| compound | symmetry | method | remark | result |
|---|---|---|---|---|
| Zr8C3N4 | C2/m, No. 12 | r2SCAN | - | unit-cell volume (Z = 2) 400.2 Å³ |
| Rb2NaRhH6 | P-3m1, No. 164 | PBEsol | - | unit-cell volume 175.7 Å³; number of atoms in the cell 10 |
| ZrGa7 | Fm-3m | LDA | - | unit-cell volume (Z = 4) 539.2 Å³; volume per atom 16.85 Å³ |
| Sc3CoAl3Si2 | P-62m, No. 189 | r2SCAN | - | unit-cell volume 147.6 Å³; number of formula units Z 1 |
| BiNiSbO6 | P42nm, No. 102 | r²SCAN+U | - | unit-cell volume (18 atoms) 213.8 Å³ |
| Li2CdPbO4 | P2/m, No. 10 | PBEsol | - | unit-cell volume 92.62 Å³; number of formula units Z 1 |
| ZrVSi2 | Pmc21, No. 26 | MACE-MPA-0 (machine-learned potential) | - | unit-cell volume 126.1 Å³; number of formula units Z 2 |
| ZrTiN2O | Fmm2, No. 42 | PBEsol | doubtful: it relaxed to a cell whose proportions differ from the given one's by over 8% | unit-cell volume 314.0 Å³; number of atoms in the cell 20 |
| InGaAl2N4 | I-4, No. 82 | optB86b-vdW | - | unit-cell volume 191.1 Å³; number of formula units Z 2 |
| HfSiTe | P4/nmm, No. 129 | PBEsol | - | unit-cell volume (6 atoms) 125.6 Å³ |
| Mg2Cd4Se5Te | P3m1 | vdW-DF | - | unit-cell volume 372.8 Å³; number of formula units Z 1; volume per atom 31.06 Å³ |
| MnCo | P-6m2 | PBEsol | - | unit-cell volume (Z = 1) 20.01 Å³ |
| Y2In2Se3S3 | P1 | BEEF-vdW | - | unit-cell volume 268.1 Å³; number of formula units Z 1 |
| Mg5In2Ga | I4/mmm, No. 139 | r2SCAN | - | unit-cell volume (Z = 2) 343.0 Å³ |
| MgZnNI | R3m, No. 160 | r2SCAN | - | unit-cell volume (hexagonal axes, Z = 3) 205.1 Å³ |
| La4SbO4I | P-1, No. 2 | r²SCAN+D4 | - | unit-cell volume (20 atoms) 451.4 Å³; volume per atom 22.57 Å³ |